Simulation summary

Q: What does PBE give for La<sub>2</sub>ZnAlI (lanthanum zinc aluminum iodide) (P6<sub>3</sub>mc, No. 186)?
A: The volume of the unit cell (10 atoms) is 292.8 Å³ and the volume per atom is 29.28 Å³.

Q: What does PBEsol give for Ca4Ir3RhAg2 (Cm)?
A: The volume of the unit cell is 415.4 Å³, the number of atoms in the cell is 20 and the volume per atom is 20.77 Å³.

Task: estimate the PBEsol result for MnCo7 (P4/mmm).
Answer: volume of the unit cell 83.29 Å³, number of formula units Z 1 and volume per atom 10.41 Å³

Q: What does MACE-MPA-0 (machine-learned potential) give for Ag<sub>3</sub>CuI<sub>4</sub> (silver copper iodide) (P-43m, No. 215)?
A: The volume of the unit cell (8 atoms) is 274.2 Å³ and the volume per atom is 34.27 Å³.

Q: What does r²SCAN+rVV10 give for monoclinic Cu2SiS3 (Cc)?
A: The volume of the unit cell is 413.5 Å³ and the number of atoms in the cell is 24.

Q: What does PET-OMat-S (machine-learned potential) give for intermetallic HfNb<sub>5</sub> (Cmmm, No. 65)?
A: The volume of the unit cell (Z = 2) is 226.8 Å³.

Task: estimate the WC result for intermetallic Nb<sub>6</sub>FeRh (Pm-3, No. 200).
Answer: volume of the unit cell (8 atoms) 130.4 Å³ and volume per atom 16.30 Å³

Task: estimate the HSE06 result for Sn<sub>4</sub>C<sub>3</sub>O (R-3m, No. 166).
Answer: volume of the unit cell (hexagonal axes, Z = 3) 333.3 Å³

Task: estimate the r²SCAN+rVV10 result for RaCrS2 (P4/nmm).
Answer: volume of the unit cell 200.3 Å³ and number of atoms in the cell 8

Task: estimate the r²SCAN+D3(BJ) result for zinc gallium selenide (ZnGa<sub>2</sub>Se<sub>4</sub>) (R3m, No. 160).
Answer: volume of the unit cell (hexagonal axes, Z = 3) 483.8 Å³ and volume per atom 23.04 Å³

Task: estimate the PBE result for lithium hexafluoroarsenate (LiAsF<sub>6</sub>) (R-3, No. 148).
Answer: volume of the unit cell (hexagonal axes, Z = 3) 312.3 Å³ and volume per atom 13.01 Å³

Task: estimate the PBEsol result for BaIr2Ga5 (Immm).
Answer: volume of the unit cell 310.6 Å³ and number of formula units Z 2